Calculated properties

Calculations on a-Si-Al-Ti-O-N (cation ratio Si:Al:Ti = 74:21:5, N/(N+O) = 0.17) with HSE06 (remark: a learned potential made the glass) yield a theoretical energy gap including band tails of 4.153 eV. With HSE06 + SOC, we obtain for electrons in CuGa3As2Se2 (space group P-4m2) a S at carrier concentration 1e+18 cm⁻³ and T = 300 K of -186 uV/K, a S at carrier concentration 1e+19 cm⁻³ and T = 300 K of -59 uV/K and a S at carrier concentration 1e+20 cm⁻³ and T = 300 K of -45 uV/K. Calculations on YCo2As2 (space group I4/mmm) with LDA yield an orbital magnetic moment of the most magnetic element of 0.042 μ_B, a Poisson's ratio (Voigt–Reuss–Hill average) of 0.282, a polycrystalline longitudinal sound velocity of 5.560 km s⁻¹, a polycrystalline transverse sound velocity of 3.061 km s⁻¹ and a Debye characteristic temperature from elastic data of 413.3 K. Calculations on CaMg₂CrN₄ (space group Pmn2₁, No. 31) with r²SCAN yield a dominant Raman mode frequency of 884 cm^-1, an area fraction of the most intense Raman line in per cent of 41, an absolute Raman scattering efficiency of the strongest line of 720 ×10⁻⁹ per cm per sr, a summed Raman efficiency ΣS_i (all peaks) of 1800 ×10⁻⁹ per cm per sr and a mean optical dielectric constant of 5.43. Calculations on NaAsTi₂O₆ (space group C2/m, No. 12) with MACE-MPA-0 (machine-learned potential) yield a modulus of rigidity (Hill average) of 35.12 GPa, an E_Hill of 90.21 GPa, a Poisson's ratio (Voigt–Reuss–Hill average) of 0.284, a polycrystalline longitudinal sound velocity of 5.872 km s⁻¹, a polycrystalline transverse sound velocity of 3.224 km s⁻¹ and a Debye characteristic temperature from elastic data of 441.5 K. Calculations on Mg₃₁ZnO₃₂ (space group P4/mmm, No. 123) with r²SCAN yield a shear modulus G of 133 GPa and a Young's modulus (Y) of 315 GPa. Calculations on Sr₃Mg₆In₅ (space group Immm, No. 71) with r²SCAN yield a K_0 of 37 GPa. With r2SCAN+rVV10, we obtain for Hg₅Cd₁₂SnSe₆S₁₂ (space group Cm, No. 8) a crystal density of 5.78 g/cc, an energy relative to competing phases of 53 meV per atom and a cohesive energy of 2.69 eV atom⁻¹.